DFT results

TiPd2Cu2 [C2/m] by r2SCAN meta-GGA => E_hull 50 meV per atom, cohesion energy 4.51 eV per atom, electronic density of states at the Fermi level N(E_F) 0.50 per eV per atom, bare Sommerfeld coefficient 5.85 mJ/(mol K²), theoretical density 9.43 g/cm³
CaHf(SO4)3 [R3c] by r2SCAN meta-GGA => S_vib at 50 K 41 J/(mol K), S_vib at 100 K 110 J/(mol K), S_vib at 200 K 231 J/(mol K), S_vib at 298 K 330 J/(mol K), S_vib at 600 K 554 J/(mol K), S_vib at 1000 K 748 J/(mol K)